## trigonal CsRbAu₂Hg₂ (P3̄m1, No. 164)
r2SCAN results
electric field gradient V_zz at Cs: -4.46 ×10²¹ V/m²
EFG asymmetry parameter η at the Cs site: 0.00
Cs quadrupolar coupling magnitude: 0.370 MHz
highest Cs NQR frequency: 0.079 MHz
electric field gradient V_zz at Rb: -0.94 ×10²¹ V/m²
EFG asymmetry parameter η at the Rb site: 0.00

## tetragonal Ti₂Ir₂PdCuAl₂ (P4̄m2, No. 115)
r2SCAN results
elastic tensor component C11: 306 GPa
elastic tensor component C12: 105 GPa
elastic tensor component C13: 195 GPa
elastic tensor component C33: 220 GPa
elastic tensor component C44: 100 GPa
elastic tensor component C66: 13.6 GPa

## orthorhombic YZn (Cmcm, No. 63)
r2SCAN results
on-site magnetic moment m_Y: 0.14 μB

## monoclinic TlPuBr₅ (C2/c, No. 15)
r²SCAN+U results
total magnetic moment per atom: 0.00 μB/atom

## orthorhombic Sr₆Au₅Bi (Cmmm, No. 65)
r2SCAN results
N(E_F) including spin-orbit coupling: 0.50 per eV per atom

## Cu7Al (Fm-3m)
r²SCAN+D3(BJ) results
density of states N(E) averaged over approximately E_F ± 0.4 eV: 0.277 states/eV per atom

## triclinic Ba₆Mg₁₁F₃₄ (P1̄, No. 2), for T = 600 K
r2SCAN results
lattice heat conductivity: 1.3 W m-1 K-1
κ_L (isotopically pure): 1.3 W m-1 K-1
κ_lat (grain size 100 nm): 1.2 W m-1 K-1
thermal diffusivity α (lattice only): 0.44 mm²/s
isochoric heat capacity per unit volume: 3.01 MJ/(m³ K)
C_v-weighted anharmonic phonon linewidth as % of frequency: 7.8

## Fm-3m Pt(111) on Pmc21 InGaN2(010) [wurtzite (10-10)]
r²SCAN+rVV10 results
shortest nearest-neighbor distance across the interface: 2.08 Å
potential step due to the interface dipole: 1.13 eV

## film of Ca₄P₂O(101) on InP(100), coincidence cell 2
r²SCAN+rVV10 results
work of separation: 1.22 J m-2
shortest nearest-neighbor distance across the interface: 2.50 Å
potential step due to the interface dipole: -1.71 eV

## monoclinic Ti₄InSn (C2/m, No. 12)
r2SCAN results
elastic tensor component C11: 206 GPa
elastic tensor component C12: 81.4 GPa
elastic tensor component C13: 59.4 GPa
elastic tensor component C22: 184 GPa
elastic tensor component C23: 99.5 GPa
elastic tensor component C33: 189 GPa

## melt-quenched amorphous Ge₃₂Sb₂₆Se₁₄Te₂₈
r²SCAN+rVV10 results
remark: a learned potential made the glass
mass density: 5.536 g/cm³
E: 28.411 GPa
average atomic coordination: 3.003
bond length averaged over all bonds: 2.692 Å
formation energy relative to the pure elements: 0.024 eV per atom

## CaMg2Bi2 (P-3m1)
B3LYP results
theoretical E_g: 1.44 eV

## tetragonal NpCu₂Ge₂ (I4/mmm, No. 139)
r2SCAN results
Ge quadrupolar coupling magnitude: 36.9 MHz
highest Ge NQR frequency: 6.14 MHz

## orthorhombic Sc₅Ta (Amm2, No. 38)
r2SCAN results
elastic tensor component C44: 28.7 GPa
elastic tensor component C55: 39.2 GPa
elastic tensor component C66: 36.3 GPa

## melt-quenched amorphous Sn₀.₅₅Zn₀.₄₅O₁.₅₅
r²SCAN+rVV10 results
remark: a learned potential made the glass; this method failed its lab check; its conductivities tend to be low
Allen–Feldman thermal conductivity κ_AF at 300 K: 0.821 W m-1 K-1
thermal diffusivity at 300 K: 0.315 mm²/s

## orthorhombic ScCu₆In₆ (Immm, No. 71)
r2SCAN results
average Bader charge of Sc: 1.45 e
average Bader charge of Cu: -0.26 e
average Bader charge of In: 0.01 e

## MgSn2Sb2 (Cmc21)
r2SCAN results
remark: doubtful: it includes the strain energy of another functional's geometry
formation energy per atom: 0.00 eV per atom

## monoclinic Na₃Er₂TmO₆ (C2/m, No. 12)
r2SCAN results
b-axis hole mass m_h,b: 2.2 m_e
hole effective mass along the a axis: 2.2 m_e
hole effective mass m_h* normal to the (001) plane: 4.3 m_e

## monoclinic V₂O₅ (C2/m, No. 12), Ti substitutional on vanadium (Ti_{V})
r²SCAN+rVV10 with HSE06 band edges results
ZPL position for electron capture by a center of charge 0: 1.93 eV

## K6Ti2O7 (P21/c)
r2SCAN results
bulk modulus: 37 GPa

## rhombohedral Ca₃Y₃ScSe₈ (R3̄m, No. 166)
r²SCAN+rVV10 results
electric field gradient V_zz at Ca: -0.40 ×10²¹ V/m²
EFG asymmetry parameter η at the Ca site: 0.47
Ca quadrupolar coupling magnitude: 0.390 MHz
highest Ca NQR frequency: 0.082 MHz
electric field gradient V_zz at Y: 1.14 ×10²¹ V/m²
EFG asymmetry parameter η at the Y site: 0.52

## orthorhombic CaMg₁₄Cu (Amm2, No. 38)
r2SCAN results
formation energy per atom: 0.03 eV per atom

## rhombohedral LuAuF₆ (R3̄, No. 148), lattice fixed to that of YAuF₆
r2SCAN results
remark: doubtful: it relaxed to a cell whose proportions differ from the given one's by over 8%; without LO-TO splitting
highest-frequency Γ mode without LO–TO splitting: 537 cm⁻¹

## tetragonal La₂Mn₂O₃Se₂ (I4/mmm, No. 139), for T = 300 K
r2SCAN results
lattice heat conductivity: 2.6 W m-1 K-1
κ_L (isotopically pure): 2.6 W m-1 K-1
κ_lat (grain size 100 nm): 2.2 W m-1 K-1
thermal diffusivity α (lattice only): 1.2 mm²/s
isochoric heat capacity per unit volume: 2.07 MJ/(m³ K)
C_v-weighted anharmonic phonon linewidth as % of frequency: 5.4